Calculated properties

[r2SCAN + spin-orbit coupling] Ca2GaGeP (space group P21/m), electrons in the conduction band (remark: The undoped crystal's own electrons and holes change the coefficient by 10 μV/K or more up to 10¹⁹ per cm³ at 300 K, up to 10²⁰ at 600 K and up to 10²⁰ at 900 K, and the second set's often at heavier doping and lower temperature too. Those values, of which some even have their sign reversed, hang on the gap, and on giving electrons and holes the same relaxation time. r2SCAN usually makes a gap too narrow. HSE06 gives these bands a gap of 0.34 eV): Seebeck coefficient at 600 K (doping 1e+18 per cm³) = 32 μV/K, Seebeck coefficient at 600 K (doping 1e+20 per cm³) = -190 μV/K, Seebeck coefficient at 600 K (doping 1e+21 per cm³) = -90 μV/K
[r2SCAN+U] Mg14ZnMnO16 (space group Pmmm): quadrupole coupling size (Mn) = 15.2 MHz, highest NQR line (Mn) = 4.54 MHz
[DFT-PBEsol] Pt3Cd2 (space group P-3m1): phonon-limited resistivity at 300 K = 8 μΩ cm
[PET-OMat-S (machine-learned potential)] Au6NiPd (space group I4/mmm), -2% biaxial strain parallel to (001): volume = 17 Å³ per atom
[r2SCAN+rVV10] CaInGaBi (space group Pmmm): field gradient Vzz (Ca) = 0.70 ×10²¹ V/m², field gradient's asymmetry (Ca) = 0.24, quadrupole coupling size (Ca) = 0.689 MHz, highest NQR line (Ca) = 0.147 MHz, field gradient Vzz (In) = -5.36 ×10²¹ V/m², field gradient's asymmetry (In) = 0.92
[DFT-r2SCAN] In2N4ScY (space group Cmmm): lowest optical phonon at the zone centre (negative if imaginary) = 114.6 cm⁻¹
[DFT-r2SCAN] AlHf2Ta (space group P4/mmm): unscreened plasma energy of free electrons = 4.00 eV, least unscreened plasma energy over polarisations = 3.65 eV, lowest plasmon = 17.39 eV, sunlight absorbed by an opaque piece = 41 %, daylight through a 10 nm film = 20 %, width of hyperbolic range = 0.00 eV
[DFT-r2SCAN] (001)-oriented O6Sr2TaTm surface (space group P21/c): surface energy = 1.2 J/m²
[r2SCAN+U] Mn3Cr4CmO12 (space group Im-3): volume = 10 Å³ per atom
[r2SCAN + spin-orbit coupling] Ba4Nb2O9 (space group P63/m), electrons in the conduction band: Seebeck coefficient at 300 K (doping 1e+18 per cm³) = -610 μV/K, Seebeck coefficient at 300 K (doping 1e+19 per cm³) = -412 μV/K, Seebeck coefficient at 300 K (doping 1e+20 per cm³) = -218 μV/K, Seebeck coefficient at 300 K (doping 1e+21 per cm³) = -65 μV/K
[DFT-r2SCAN] Mo3N15Sc2Ti7 (space group C2/m), spin polarisation off: volume = 10 Å³ per atom
[DFT-r2SCAN] Al3GaY3 (space group Imm2): states at the Fermi level = 0.49 per eV per atom